Computed values

Within PBEsol+DMFT, orthorhombic Ni5Sn [Cmmm, No. 65] is found to have an electronic heat capacity coefficient γ of 30.858 mJ/(mol K²).